Calculated properties

Calculations on Mg(SH)Cl (P63mc) with r2SCAN+rVV10 yield a centre-to-centre layer separation in the crystal of 5.90 Å and a nearest atom-pair distance across the interlayer gap of 2.94 Å.